DFT (r2SCAN) run on Ti6Al2O (space group P-3m1) finished: ρλ product along the least favorable axis = 41.3 ×10⁻¹⁶ Ω m²
DFT (r2SCAN) run on RhCu6Au2 (space group P6/mmm) finished: ρλ product along the least favorable axis = 16.7 ×10⁻¹⁶ Ω m²